Calculations on Zn3As2 in I41/acd (temperature: 300) with Boltzmann equation in PET-MAD, on a structure that the potential relaxed and DFT didn't yield a MLIP-BTE average phonon linewidth normalized by frequency at 300 K of 19.01 %.
Calculations on LuBeCrO4 in Pnma (temperature: 300) with Boltzmann equation in PET-OMat, on a structure that the potential relaxed and DFT didn't yield a MLIP-BTE average phonon linewidth normalized by frequency at 300 K of 0.92 %, an off-diagonal fraction κOD/κL at 300 K (phonon Boltzmann transport, MLFF) of 2.25 %, a Γ_4ph/Γ_total of heat-carrying modes (300 K, BTE, ML potential) of 2.8 % and a phonon mean free path at 50% cumulative lattice thermal conductivity at 300 K (BTE, machine-learning potential) of 107.2 nm.
With Boltzmann equation in PET-OMat, on a structure that the potential relaxed and DFT didn't, we obtain for Ba2V3O9 in P21 (temperature: 300) a MLIP-BTE average phonon linewidth normalized by frequency at 300 K of 4.85 %, an off-diagonal fraction κOD/κL at 300 K (phonon Boltzmann transport, MLFF) of 41.80 %, a Γ_4ph/Γ_total of heat-carrying modes (300 K, BTE, ML potential) of 13.5 % and a phonon mean free path at 50% cumulative lattice thermal conductivity at 300 K (BTE, machine-learning potential) of 4.4 nm.
Calculations on Tl2PbS2 in R-3m (temperature: 300) with Boltzmann equation in PET-MAD, on a structure that the potential relaxed and DFT didn't yield a MLIP-BTE average phonon linewidth normalized by frequency at 300 K of 9.13 %.